Computed values

Task: estimate the HSE06 result for SiGe3N4O2 (P1, triclinic).
Answer: unit cell volume (10 atoms) 133.3 Å³